DFT results

Crystal	Space group	measured	Theory	Result
orthorhombic Fe2Sr2O5	#69	Fe2Sr2O5 (Ima2): Néel temperature 700 K	r²SCAN	critical temperature for antiferromagnetic order 557 K; mean-field critical temperature 851 K; ΘCW -770 K; width of the magnon spectrum 113 meV; lowest magnon propagation speed 23 km s⁻¹
TiRhZn	P4mm	-	r²SCAN	critical temperature for antiferromagnetic order 124 K; mean-field critical temperature 287 K; ΘCW 283 K; width of the magnon spectrum 453 meV